At the r²SCAN level, orthorhombic TaCuAl (Amm2, #38) shows a L* of 79, an a* of 0.00, a yellowness (b*) of 5 and a chroma in the CIE L*a*b* colour space of 5.